Computed values

According to r²SCAN, Ga<sub>2</sub>Ag in I4/mcm has an electric field gradient V<sub>zz</sub> at Ag of -3.50 ×10²¹ V/m², a η<sub>Q</sub>(Ag) of 0.00, an electric field gradient V<sub>zz</sub> at Ga of 4.20 ×10²¹ V/m², a η<sub>Q</sub>(Ga) of 0.29, a Ga quadrupolar coupling constant C<sub>Q</sub> (absolute value) of 17.4 MHz and a max. NQR freq. (Ga) of 8.80 MHz.
At the r²SCAN level, ZnCd<sub>6</sub>S<sub>3</sub>Te<sub>4</sub> in R3m shows a ΔE<sub>f</sub> of -0.6 eV per atom.
At the r2SCAN+rVV10 level, Ti3Sn7O20 in Cmmm shows an average volume per atom of 12 A^3/atom.
At the HSE06+SOC level, electrons in brownmillerite In<sub>2</sub>Sr<sub>2</sub>O<sub>5</sub> shows an absolute Seebeck coefficient S(T = 300 K) at doping level N = 1e+18 cm⁻³ of -350 μV K⁻¹, an absolute Seebeck coefficient S(T = 300 K) at doping level N = 1e+19 cm⁻³ of -166 μV K⁻¹ and an absolute Seebeck coefficient S(T = 300 K) at doping level N = 1e+20 cm⁻³ of -47 μV K⁻¹.
At the r²SCAN level, CuLiNa<sub>2</sub>Te<sub>2</sub> in Ibam shows a distance to the convex hull of 20 meV/atom, a cohesion energy of 2.90 eV per atom, a crystallographic density D<sub>x</sub> of 4.37 g/cm3 and a formation energy with SOC of -0.869 eV per atom.
According to r2SCAN shifted to the HSE06 gap+SOC, Na<sub>2</sub>HAt in P4/nmm has an ordinary refractive index at 589 nm of 2.02 and a refractive index n in the crystallographic c direction at λ = 589 nm of 2.03.
According to r2SCAN+U, Mo<sub>2</sub>WO<sub>6</sub> in P4<sub>2</sub>/mnm (at T = 300 K) has an a-axis κ<sub>ph</sub> within one 100 nm crystallite of 13 W/m-K, a κ<sub>L</sub> along b in a single 100 nm grain of 13 W/m-K and an intragrain lattice thermal conductivity along c for a grain size of 100 nm of 11 W/m-K.
According to r2SCAN+rVV10, In2SbTe in P4/mmm has a Re(ε) at 633 nm of 9.3 and an imaginary relative permittivity (2nk) at 633 nm of 31.
According to r2SCAN+rVV10, HgSrCs<sub>2</sub>Cl<sub>6</sub> in Fm-3m has a ΔE<sub>f</sub> of -2.1 eV per atom.
According to HSE06+SOC, SnZnAsP in R3m has a thermopower S (undoped, a direction, 300 K) of -509 μV K⁻¹, a thermopower S (undoped, a direction, 600 K) of -247 μV K⁻¹, a thermopower S (undoped, a direction, 900 K) of -166 μV K⁻¹, a S<sub>c</sub> (undoped, 300 K) of -830 μV K⁻¹, a S<sub>c</sub> (undoped, 600 K) of -456 μV K⁻¹ and a S<sub>c</sub> (undoped, 900 K) of -373 μV K⁻¹.
At the r²SCAN level, Al<sub>2</sub>GaY in Cmcm shows a shortest Ga–Al distance of 2.67 angstrom and a shortest Y–Ga distance of 2.98 angstrom.
At the r2SCAN+rVV10 shifted to the HSE06 gap level, TlGdMnS3 in Cmcm shows a RI at 589 nm (along a) of 2.70, a b-axis refractive index at 589 nm of 2.54 and a refractive index n in the crystallographic c direction at λ = 589 nm of 2.67.
According to r²SCAN, Zn<sub>4</sub>AuNi in C2/m has a dip position in the reflection spectrum of 630 nm and a reflectivity at the dip of 57 %.
According to r²SCAN, TcCa<sub>2</sub>KN<sub>4</sub> in Pmn2<sub>1</sub> has an average net Bader charge per K atom of 0.78 e, an average net Bader charge per Ca atom of 1.51 e, an average net Bader charge per Tc atom of 1.98 e and an average net Bader charge per N atom of -1.45 e.
At the r2SCAN+SOC level, ZrTeSe<sub>4</sub> in C2/m shows a VB spin splitting of 0.00 meV, a linear spin-splitting coefficient for holes of 0.00 eV Å, a conduction band spin-splitting energy of 0.00 meV and a spin-splitting strength α in the conduction band of 0.00 eV Å.
At the r²SCAN level, RuAsP in Pmn2<sub>1</sub> shows a distance to the convex hull of 6 meV/atom, a cohesion energy of 4.75 eV per atom and a crystallographic density D<sub>x</sub> of 7.30 g/cm3. Measurements on RuAsP (loellingite, Pnnm) find a density of 7.41 g/cm³ (298 K).
At the r²SCAN level, RhW<sub>4</sub>V<sub>5</sub> in P4/mmm shows a dip position in the reflection spectrum of 520 nm and a reflectivity at the dip of 53 %.
According to r2SCAN+rVV10, a self-trapped hole in YSbSe<sub>3</sub> in P2<sub>1</sub>/m (remark: no self-trapped carrier was found) has an E<sub>trap</sub> of 0.00 eV.
At the r2SCAN+U level, Cr<sub>4</sub>KO<sub>8</sub> in I4/m shows an electric field gradient V<sub>zz</sub> at K of 2.93 ×10²¹ V/m², a η<sub>Q</sub>(K) of 0.00, a K quadrupolar coupling constant C<sub>Q</sub> (absolute value) of 4.28 MHz, a max. NQR freq. (K) of 2.14 MHz, an electric field gradient V<sub>zz</sub> at Cr of -4.20 ×10²¹ V/m² and a η<sub>Q</sub>(Cr) of 0.86.
According to TPSS, Ra<sub>2</sub>TeH<sub>2</sub>(101) surface in I4/mmm (8.5 Å thick) has a calculated bandgap energy of 2.0 eV.
According to GGA-PBEsol, TiAuB in P-3m1 has a single-crystal elastic constant C33 of 308.3 GPa, a single-crystal elastic constant C44 of 75.45 GPa, a direction-averaged Drude plasma frequency of 2.649 eV, an unscreened plasma energy in the basal plane of 2.727 eV, an intraband plasma frequency ω<sub>p</sub> (E ∥ c) of 2.485 eV and an orientation-averaged ρλ product of 21.94 10⁻¹⁶ Ω m².
According to r²SCAN, Ni<sub>4</sub>La<sub>3</sub>Ge<sub>4</sub> in Immm has a dω/dP of the highest-frequency phonon of 4.5 cm-1/GPa, a γ<sub>i</sub> of the highest-frequency mode of 1.83, a smallest Gruneisen parameter of phonon modes at 50 cm-1 and above of 1.2 and a modulus of volume elasticity of 103 GPa.
At the GGA-PBEsol level, NiCrBaAs<sub>2</sub> in I-4m2 (+3.6% (100) biaxial strain) shows a lowest ω<sub>opt</sub>(Γ) (< 0 if imaginary) of 74.45 1/cm.
At the SevenNet-0+D3(BJ) (machine-learned potential) level, Ga<sub>2</sub>Cu<sub>2</sub>SiGeSe<sub>8</sub> in C2 (remark: without LO-TO splitting) shows a highest optical phonon frequency at Γ of 374 1/cm.
At the GGA-PBEsol level, Al<sub>2</sub>CuNi in P4/mmm (constrained to the NiPtAl<sub>2</sub> lattice) shows a lowest ω<sub>opt</sub>(Γ) (< 0 if imaginary) of 113.7 1/cm.
At the HSE level, Al<sub>2</sub>Ni<sub>2</sub>Co in I4/mmm (remark: doubtful: it includes the strain energy of another functional's geometry) shows a ΔE<sub>f</sub> of -0.4 eV per atom.
According to r²SCAN, Zn<sub>2</sub>Pr in Imma has a centroid of the Pr-projected phonon DOS of 88 1/cm and a centroid of the Zn-projected phonon DOS of 125 1/cm.
At the r2SCAN+U level, yttrium chromate(V) (YCrO<sub>4</sub>) in I4<sub>1</sub>22 shows an average spin moment m<sub>s</sub> per Cr site including the moments it induces of 1 μB.
At the r²SCAN level, CuRh<sub>2</sub>Nb in P4/mmm shows an electric field gradient V<sub>zz</sub> at Nb of -0.66 ×10²¹ V/m², a η<sub>Q</sub>(Nb) of 0.00, a Nb quadrupolar coupling constant C<sub>Q</sub> (absolute value) of 5.12 MHz, a max. NQR freq. (Nb) of 0.853 MHz, an electric field gradient V<sub>zz</sub> at Rh of -7.26 ×10²¹ V/m² and a η<sub>Q</sub>(Rh) of 0.76.
According to r²SCAN, Y<sub>3</sub>LaO<sub>6</sub> in C2 has a number of electrons in occupied 2p states per O atom of 4.9 and an oxygen 2p band centre (filled states only, valence band top at zero) of -1.37 eV.
At the r2SCAN+rVV10 level, a-As<sub>38</sub>S<sub>62</sub> (remark: a learned potential made the glass; its conductivities tend to be high) shows a κ<sub>min</sub> (Cahill-Pohl, 300 K) of 0.32 W/m-K, a high-temperature amorphous limit of thermal conductivity (Cahill–Pohl) of 0.32 W/m-K, a longitudinal sound velocity v<sub>l</sub> of 2.52 km s⁻¹ and a transverse elastic wave velocity of 1.33 km s⁻¹.
At the r2SCAN+SOC level, Pt3Bi2S2 in I213 (remark: The undoped crystal's own electrons and holes change the coefficient by 10 μV/K or more up to 10²¹ per cm³ at 300 K, up to 10²¹ at 600 K and up to 10²¹ at 900 K, and the second set's often at heavier doping and lower temperature too. Those values, of which some even have their sign reversed, hang on the overlap, and on giving electrons and holes the same relaxation time. r2SCAN can close a real gap) shows an undoped Seebeck coefficient at 300 K of -11 μV K⁻¹, an undoped Seebeck coefficient at 600 K of -14 μV K⁻¹ and an undoped Seebeck coefficient at 900 K of -13 μV K⁻¹.